DFT results

silver indium disulfide in R-3m / HSE06 + spin-orbit coupling / undoped conductivity over relaxation time (a, 600 K) 0.0040 ×10¹⁸ per Ω m s / undoped conductivity over relaxation time (a, 900 K) 0.12 ×10¹⁸ per Ω m s / undoped conductivity over relaxation time (c, 600 K) 0.0044 ×10¹⁸ per Ω m s / undoped conductivity over relaxation time (c, 900 K) 0.13 ×10¹⁸ per Ω m s